Simulation summary

With r2SCAN meta-GGA, we obtain for Sc4As2TeSe (space group #10) an energy above the convex hull of 40 meV/atom, a cohesive energy Ec of 4.95 eV atom⁻¹, a D(EF) of 0.46 per eV per atom, a bare linear specific-heat coefficient γb of 8.64 mJ/(mol K²), a ρ of 5.11 g/cm3 and a ΔEf with SOC of -1.615 eV atom⁻¹.
Calculations on ordered Mg0.8Zn0.2Au (space group #123) with r2SCAN meta-GGA yield an energy above the convex hull of 2 meV/atom, a cohesive energy Ec of 3.08 eV atom⁻¹, a D(EF) of 0.26 per eV per atom, a bare linear specific-heat coefficient γb of 1.22 mJ/(mol K²), a ρ of 11.14 g/cm3 and a ΔEf with SOC of -0.542 eV atom⁻¹.
With r2SCAN meta-GGA, we obtain for Mg2AuGa (space group #11) an energy above the convex hull of 6 meV/atom, a cohesive energy Ec of 2.82 eV atom⁻¹, a D(EF) of 0.34 per eV per atom, a bare linear specific-heat coefficient γb of 3.16 mJ/(mol K²), a ρ of 7.06 g/cm3 and a ΔEf with SOC of -0.414 eV atom⁻¹.
Calculations on Cs2Ag2Cl5 (space group #123) with r2SCAN+rVV10 yield an energy above the convex hull of 22 meV/atom, a cohesive energy Ec of 3.04 eV atom⁻¹, a D(EF) of 0.17 per eV per atom, a bare linear specific-heat coefficient γb of 3.60 mJ/(mol K²) and a ρ of 4.10 g/cm3.
With r2SCAN meta-GGA, we obtain for Sc4ZrIn2 (space group #2) an energy above the convex hull of 101 meV/atom, a cohesive energy Ec of 4.11 eV atom⁻¹, a D(EF) of 0.67 per eV per atom, a bare linear specific-heat coefficient γb of 10.99 mJ/(mol K²) and a ρ of 5.08 g/cm3.
Calculations on Pt9Zn2Sn (space group P4/mmm) with r2SCAN meta-GGA yield an energy above the convex hull of 6 meV/atom, a cohesive energy Ec of 5.15 eV atom⁻¹, a D(EF) of 0.73 per eV per atom, a bare linear specific-heat coefficient γb of 20.8 mJ/(mol K²), a ρ of 18.15 g/cm3 and a ΔEf with SOC of -0.340 eV atom⁻¹.
With r2SCAN meta-GGA, we obtain for YGa2 (space group #191) an energy above the convex hull of 0.0 meV/atom, a cohesive energy Ec of 4.04 eV atom⁻¹, a D(EF) of 0.36 per eV per atom, a bare linear specific-heat coefficient γb of 2.52 mJ/(mol K²) and a ρ of 6.07 g/cm3.
Calculations on ZrRh2Pt (space group #123) with r2SCAN meta-GGA yield an energy above the convex hull of 0.0 meV/atom, a cohesive energy Ec of 6.47 eV atom⁻¹, a D(EF) of 0.62 per eV per atom, a bare linear specific-heat coefficient γb of 5.84 mJ/(mol K²), a ρ of 13.2 g/cm3 and a ΔEf with SOC of -0.906 eV atom⁻¹.